First-principles data

With DFT-r2SCAN, we obtain for monoclinic LuInSi<sub>2</sub>O<sub>7</sub> [No. 5] a lowest q = 0 optical phonon frequency ν<sub>opt</sub> (minus sign if imaginary) of 98.48 cm-1, an average ε<sub>∞</sub> of 3.168 and a static refractive index n(0) averaged over directions of 1.780.

Calculations on Ca4N2ClI [P-6m2] (at 4 GPa) with DFT-PBEsol yield a lowest q = 0 optical phonon frequency ν<sub>opt</sub> (minus sign if imaginary) of 74.47 cm-1.

Calculations on tetragonal EuAg<sub>2</sub>Zn<sub>2</sub> [No. 139] (fixed CaAg<sub>2</sub>Zn<sub>2</sub> cell) with DFT-HSE06 yield a lowest q = 0 optical phonon frequency ν<sub>opt</sub> (minus sign if imaginary) of 80.04 cm-1.

Calculations on α-cobalt [No. 194] ([1-100] axis strained uniaxially by +1%) with PET-OMat-S (machine-learned potential) yield a lowest q = 0 optical phonon frequency ν<sub>opt</sub> (minus sign if imaginary) of 151.8 cm-1.

With r2SCAN+D3(BJ)-ATM, we obtain for orthorhombic MgLuNO [No. 26] (fixed MgLaNO cell) a lowest q = 0 optical phonon frequency ν<sub>opt</sub> (minus sign if imaginary) of 94.07 cm-1, an average ε<sub>∞</sub> of 4.513 and a static refractive index n(0) averaged over directions of 2.124.

Calculations on trigonal GaAlSeS [No. 156] with PET-OMAD-S+D3(BJ) (machine-learned potential) yield a lowest q = 0 optical phonon frequency ν<sub>opt</sub> (minus sign if imaginary) of 52.28 cm-1.

With PET-OMat-S (machine-learned potential), we obtain for tetragonal LiPtPd<sub>2</sub> [No. 123] a lowest q = 0 optical phonon frequency ν<sub>opt</sub> (minus sign if imaginary) of 119.3 cm-1.

With DFT (LDA), we obtain for ScBrI2 [C2/m] (at 3 GPa) a lowest q = 0 optical phonon frequency ν<sub>opt</sub> (minus sign if imaginary) of 44.31 cm-1.